Calculated properties

pyrite-type platinum diantimonide by HSE06 hybrid DFT → conventional cell volume (12 atoms) 270.2 Å³
tetragonal Ca2Ni3IrSb4 [P-4m2] by r2SCAN meta-GGA → unit-cell volume 200.8 Å³, number of formula units Z 1
rhombohedral Sb4Te2S [R-3m] by rev-vdW-DF2 → unit cell volume (hexagonal axes, 21 atoms) 635.0 Å³, volume per atom 30.24 Å³
orthorhombic WAu5Pd2 [Fmmm] by MACE-MPA-0 (machine-learned potential) → unit cell volume (Z = 4) 548.9 Å³